First-principles data

B13N11 (C2/m) | r2SCAN meta-GGA | mass per unit volume: 2.13 g/cm^3 | signed distance to the hull of all other phases (positive above): 150 meV/atom | cohesive energy of the solid: 6.66 eV atom⁻¹
Ba2Nd7P6 (R-3m) | DFT (PBEsol) | mass per unit volume: 5.52 g/cm^3 | signed distance to the hull of all other phases (positive above): 32 meV/atom | DOS(E_F): 0.63 per eV per atom
Ga3Ni8Sn10Zn3 (R3m) | r2SCAN meta-GGA | ΔH_f: -0.2 eV atom⁻¹
C12H12N2 (P-1) | r²SCAN with spin–orbit coupling | spin splitting ΔE_VB: 0.00 meV | valence-band spin-splitting strength α_v: 0.00 eV Å | magnitude of the conduction-band spin splitting: 0.00 meV | conduction band spin splitting parameter α_c: 0.00 eV Å
antiperovskite Ca3NTl | r2SCAN meta-GGA | R(450 nm): 16 % | R(550 nm): 28 % | R(633 nm): 27 % | R(650 nm): 26 %
Ag2Mn3Br8 (R-3m) | r²SCAN+U+rVV10 | Weiss constant θ: -1.3 K
CaMnP2Rh (I-4m2), uniaxially strained by +1% along [100] | r2SCAN meta-GGA | softest optical mode frequency at q = 0 (negative if unstable): 170.2 cm-1
CdS2Zn (P3m1), +2% isotropic strain within the (0001) plane | Stillinger-Weber (force field) | average volume per atom: 23 Å^3/atom
alpha-quartz silica, Al-Zr pair (Al_Si–Zr_Si) | HSE06 hybrid DFT (remark: the host may rearrange around Al_Si–Zr_Si(+1)) | spin magnetic moment in the +1 charge state: 2 μ_B
C2K2Pt (P-3m1), H interstitial | the study of a defect in HSE06 (with r²SCAN+rVV10's lattice and size correction) | E_C − E_D (HSE06): 1.16 eV | depth of the deepest CTL from the closest band edge (HSE06 hybrid functional): 0.54 eV | H⁺ interstitial formation energy at the valence band edge with respect to gas-phase H2 (HSE06 hybrid functional): 0.95 eV
RbDyZnTe3 (Cmcm) | r²SCAN+rVV10 (remark: 4f levels left out) | ΔE_hull: 0.0 meV/atom | mass per unit volume: 5.73 g/cm^3 | formation enthalpy with spin-orbit coupling: -1.269 eV atom⁻¹
BRh2 (Pnnm) | HSE12 | calculated E_gap: 0.0 eV
Cu2O4TbY (P-3m1) | r2SCAN meta-GGA | nearest-neighbour Cu–O distance: 1.81 Å | nearest-neighbour Tb–O distance: 2.29 Å | nearest-neighbour Y–O distance: 2.29 Å
MnSn2TeO8 (Cmmm) | r²SCAN+U | ρλ product along the least favorable axis: 165 ×10⁻¹⁶ Ω m²
BaCaSi2 (Pmc21) | r2SCAN meta-GGA | average interband dielectric loss factor ε″ over the 800–2500 nm band: 12
Sn2SrZn (P21/m) | r2SCAN meta-GGA | K_0: 46 GPa
Mg2P2Sr (P-3m1), (0001) surface, terminated by Mg over P | r2SCAN meta-GGA | change in distance of the outermost Mg atoms from the slab midplane on relaxation: -0.14 Å
Al2MnV (F-43m), uniaxially strained by -3% along [110] | PET-OMat-S (machine-learned potential) | softest optical mode frequency at q = 0 (negative if unstable): 187.4 cm-1
Ti (0001) on top of thortveitite-type Sc2Si2O7 (110) | r²SCAN+rVV10 (remark: this method failed its lab check) | work of separation: 1.90 J m⁻² | work of adhesion W_ad (at most 2γ_metal): 1.90 J m⁻² | contact angle: 102 deg
HfIr3 on Si(001) | r²SCAN with HSE06 band edges (remark: this method failed its lab check) | n-type Schottky barrier height: 0.43 eV | p-type Schottky barrier height: 0.69 eV
C12H12Br4O2 (C2/c) | r²SCAN+rVV10 | Pugh's ratio B/G: 3.34 | longitudinal speed of sound: 2.70 km/s | speed of sound (transverse waves): 1.25 km/s | Debye velocity: 1.41 km/s | Debye temperature: 184 K | amorphous limit of the lattice thermal conductivity: 0.56 W/(m·K)
Tl2Ni(H2P2O7)2·2H2O (P-1), 300 K | r²SCAN+U+rVV10 | phononic part of the thermal conductivity: 0.92 W/(m·K) | lattice thermal conductivity κ_l in the absence of isotopic disorder: 0.92 W/(m·K) | κ_lat (grain size 100 nm): 0.89 W/(m·K) | thermal diffusivity α (lattice only): 0.45 mm²/s | isochoric volumetric heat capacity: 2.03 MJ/(m³ K) | heat-capacity-weighted anharmonic phonon linewidth as a percentage of frequency: 7.7
Heusler AlCo2Nb, (110) surface | r2SCAN meta-GGA | E_vac − E_F: 4.5 eV
PtS8V4 (P63/mmc) | r2SCAN meta-GGA | ⟨V_Bader⟩(Pt): 16.7 Å^3 | ⟨V_Bader⟩(V): 9.1 Å^3 | ⟨V_Bader⟩(S): 20.1 Å^3
RbAgPS3 (C2/m) | r²SCAN+rVV10 | ΔE_hull: 0.0 meV/atom | cohesive energy of the solid: 3.50 eV atom⁻¹ | mass per unit volume: 3.57 g/cm^3
MgCdSi2As4 (I-4) | r2SCAN meta-GGA | K_0: 67 GPa
C8H15ClFNO4 (P-1) | HSE06 hybrid DFT | calculated E_gap: 6.2 eV
melt-quenched amorphous SiON0.667 | r²SCAN+rVV10 (remark: a learned potential made the glass; this method failed its lab check; its conductivities tend to be low) | vibrational thermal conductivity at 100 K in the Allen–Feldman model: 0.463 W/(m·K) | vibrational thermal conductivity at 150 K in the Allen–Feldman model: 0.711 W/(m·K) | vibrational thermal conductivity at 200 K in the Allen–Feldman model: 0.898 W/(m·K) | vibrational thermal conductivity at 250 K in the Allen–Feldman model: 1.04 W/(m·K) | vibrational thermal conductivity at 400 K in the Allen–Feldman model: 1.29 W/(m·K) | vibrational thermal conductivity at 500 K in the Allen–Feldman model: 1.38 W/(m·K)
B5F3O7Sn (Cmc21) | HSE06 hybrid DFT | calculated minimum direct band gap: 6.45 eV | calculated band gap including spin-orbit coupling: 6.15 eV | calculated lowest direct energy gap with spin–orbit effects: 6.24 eV
Pd2Sc3Si4 (C2/m) | r2SCAN meta-GGA | G-modulus: 59.6 GPa | Young's modulus: 154 GPa | Poisson ratio (ν): 0.29 | mass per unit volume: 5.05 g/cm^3 | bulk modulus: 123 GPa | universal anisotropy: 1.1
Ba2BrH3 (P-3m1), n-type carriers | r²SCAN with spin–orbit coupling | maximum PF/τ at 300 K: 11 ×10¹⁰ W/(m K² s) | maximum PF/τ at 600 K: 35 ×10¹⁰ W/(m K² s) | maximum PF/τ at 900 K: 69 ×10¹⁰ W/(m K² s)
TaMo2Te6 (C2/m) | rVV10+SOC | D(E) averaged from about 0.2 eV below to about 0.2 eV above E_F: 0.352 states/eV per atom